Simulation summary

Formula	Symmetry	Method	Remark	Result
Ca-Ag-Au compound Ca2Ag2Au3	C2/m, #12	r2SCAN	-	elastic tensor component C11 96.5 GPa; elastic tensor component C12 58.7 GPa; elastic tensor component C13 51.7 GPa; elastic tensor component C22 105 GPa; elastic tensor component C23 67.4 GPa; elastic tensor component C33 107 GPa
Bi3Te2Se	P-3m1, #164	r²SCAN+rVV10	-	elastic tensor component C11 75.3 GPa; elastic tensor component C12 22.5 GPa; elastic tensor component C13 22.6 GPa; elastic tensor component C33 36.1 GPa; elastic tensor component C44 22.8 GPa; elastic tensor component C14 12.2 GPa
strontium platinum zinc antimonide SrPt4ZnSb	R-3, #148	r2SCAN	-	elastic tensor component C11 215 GPa; elastic tensor component C12 128 GPa; elastic tensor component C13 84.7 GPa; elastic tensor component C33 299 GPa; elastic tensor component C44 31.8 GPa; elastic tensor component C14 5.8 GPa
C10H9Cl2HgN3	P-1, #2	r²SCAN+rVV10	-	elastic tensor component C24 -2.6 GPa; elastic tensor component C25 -1.9 GPa; elastic tensor component C26 -0.1 GPa; elastic tensor component C34 1.1 GPa; elastic tensor component C35 -5.1 GPa; elastic tensor component C36 -0.7 GPa
ordered Ba1.5Sr0.5Sb	Immm, #71	r²SCAN+rVV10	-	elastic tensor component C11 46.7 GPa; elastic tensor component C12 13.0 GPa; elastic tensor component C13 12.8 GPa; elastic tensor component C22 50.6 GPa; elastic tensor component C23 18.1 GPa; elastic tensor component C33 66.7 GPa
Pb3GeO5	P21, #4	r2SCAN	-	elastic tensor component C46 1.8 GPa
Ba2RuOF6	Cc, #9	r2SCAN	-	elastic tensor component C46 0.5 GPa
platinum zinc germanide Pt5ZnGe	P4/mmm, #123	r2SCAN	-	elastic tensor component C11 293 GPa; elastic tensor component C12 195 GPa; elastic tensor component C13 172 GPa; elastic tensor component C33 271 GPa; elastic tensor component C44 84.0 GPa; elastic tensor component C66 111 GPa
KMnHP3O10	P-1, #2	r²SCAN+U	-	elastic tensor component C45 -6.9 GPa; elastic tensor component C46 -7.5 GPa; elastic tensor component C56 -1.2 GPa
calcium bismuth rhodium oxide CaBi2RhO6	P21/c, #14	r2SCAN	-	elastic tensor component C44 40.8 GPa; elastic tensor component C55 56.4 GPa; elastic tensor component C66 45.9 GPa; elastic tensor component C15 -15.5 GPa; elastic tensor component C25 -9.5 GPa; elastic tensor component C35 -17.6 GPa
Mg-Cu-Ag-Zn compound MgCuAgZn	F-43m, #216	r2SCAN	-	elastic tensor component C11 107 GPa; elastic tensor component C12 87.7 GPa; elastic tensor component C44 59.2 GPa
Tm2Cu(SO4)2(TeO3)2	P-1	r2SCAN	-	elastic tensor component C45 5.8 GPa; elastic tensor component C46 -3.5 GPa; elastic tensor component C56 1.7 GPa
barium copper tin oxide Ba4Cu3SnO9	Pm-3n, #223	r2SCAN	-	elastic tensor component C11 209 GPa; elastic tensor component C12 80.0 GPa; elastic tensor component C44 55.0 GPa
nickel zirconium germanide Ni2ZrGe	P63/mmc, #194	r2SCAN	-	elastic tensor component C11 304 GPa; elastic tensor component C12 140 GPa; elastic tensor component C13 107 GPa; elastic tensor component C33 275 GPa; elastic tensor component C44 85.2 GPa
tin selenide Sn2Se3	Pnma, #62	r²SCAN+rVV10	-	elastic tensor component C44 15.3 GPa; elastic tensor component C55 15.2 GPa; elastic tensor component C66 27.4 GPa
ZnPtTeO6	P42nm, #102	r2SCAN	-	elastic tensor component C11 245 GPa; elastic tensor component C12 202 GPa; elastic tensor component C13 143 GPa; elastic tensor component C33 447 GPa; elastic tensor component C44 92.8 GPa; elastic tensor component C66 185 GPa
scandium rhodium phosphide ScRh6P4	P-6, #174	r2SCAN	elastically unstable	elastic tensor component C11 337 GPa; elastic tensor component C12 143 GPa; elastic tensor component C13 146 GPa; elastic tensor component C33 235 GPa; elastic tensor component C44 -2.1 GPa
KIO3	R3c	r2SCAN	-	elastic tensor component C11 48.2 GPa; elastic tensor component C12 27.8 GPa; elastic tensor component C13 20.0 GPa; elastic tensor component C33 25.5 GPa; elastic tensor component C44 17.4 GPa; elastic tensor component C14 3.1 GPa
Y4Ga2S	C2/m	r2SCAN	-	elastic tensor component C11 82.5 GPa; elastic tensor component C12 53.9 GPa; elastic tensor component C13 47.5 GPa; elastic tensor component C22 115 GPa; elastic tensor component C23 46.3 GPa; elastic tensor component C33 134 GPa
yttrium cobalt silicide YCoSi	P4/nmm, #129	r2SCAN	-	elastic tensor component C11 196 GPa; elastic tensor component C12 30.2 GPa; elastic tensor component C13 72.2 GPa; elastic tensor component C33 128 GPa; elastic tensor component C44 57.7 GPa; elastic tensor component C66 98.7 GPa
rock salt CsCl	Fm-3m, #225	r²SCAN+rVV10	-	elastic tensor component C11 40.1 GPa; elastic tensor component C12 4.3 GPa; elastic tensor component C44 2.6 GPa
YCrOTe2	C2/m, #12	r2SCAN	-	elastic tensor component C44 33.6 GPa; elastic tensor component C55 32.0 GPa; elastic tensor component C66 29.7 GPa; elastic tensor component C15 13.3 GPa; elastic tensor component C25 3.9 GPa; elastic tensor component C35 9.6 GPa
SrCa4Se5	C2/m	r²SCAN+rVV10	-	elastic tensor component C46 -8.8 GPa
manganese vanadium telluride Mn3VTe8	R-3m, #166	r²SCAN+rVV10	-	elastic tensor component C11 66.2 GPa; elastic tensor component C12 21.7 GPa; elastic tensor component C13 18.6 GPa; elastic tensor component C33 42.4 GPa; elastic tensor component C44 7.9 GPa; elastic tensor component C14 -1.0 GPa
LaSbTe	Pnma, #62	r²SCAN+rVV10	-	elastic tensor component C44 64.7 GPa; elastic tensor component C55 29.6 GPa; elastic tensor component C66 28.9 GPa
Ta2Se2S	P21/m	r2SCAN	-	elastic tensor component C46 14.4 GPa
Ti-Rh-In compound TiRh5In4	P4/mmm, #123	r2SCAN	-	elastic tensor component C11 243 GPa; elastic tensor component C12 129 GPa; elastic tensor component C13 165 GPa; elastic tensor component C33 186 GPa; elastic tensor component C44 85.1 GPa; elastic tensor component C66 78.9 GPa
La-Pd-Cu compound La2Pd5Cu5	Pmmm, #47	r2SCAN	-	elastic tensor component C11 222 GPa; elastic tensor component C12 84.8 GPa; elastic tensor component C13 86.5 GPa; elastic tensor component C22 180 GPa; elastic tensor component C23 105 GPa; elastic tensor component C33 180 GPa
Fe(SO4)2	P1, #1	r²SCAN+U	-	elastic tensor component C24 -2.4 GPa; elastic tensor component C25 -3.4 GPa; elastic tensor component C26 -0.5 GPa; elastic tensor component C34 2.7 GPa; elastic tensor component C35 1.9 GPa; elastic tensor component C36 -2.8 GPa
CuGeSe3	C2/m, #12	r²SCAN+rVV10	-	elastic tensor component C44 19.9 GPa; elastic tensor component C55 14.7 GPa; elastic tensor component C66 14.9 GPa; elastic tensor component C15 0.7 GPa; elastic tensor component C25 6.0 GPa; elastic tensor component C35 1.6 GPa
Fe-Ir compound FeIr3	Pm-3m, #221	r2SCAN	-	elastic tensor component C11 447 GPa; elastic tensor component C12 236 GPa; elastic tensor component C44 217 GPa
Co-Cu-Ga compound Co4CuGa11	P2/m, #10	r2SCAN	-	elastic tensor component C11 232 GPa; elastic tensor component C12 75.2 GPa; elastic tensor component C13 64.0 GPa; elastic tensor component C22 140 GPa; elastic tensor component C23 86.6 GPa; elastic tensor component C33 218 GPa